Simulation summary

intermetallic Tb₄FeGa₁₂ (space group Im3̄m, No. 229); DFT-r2SCAN; energy of formation -0.57 eV/atom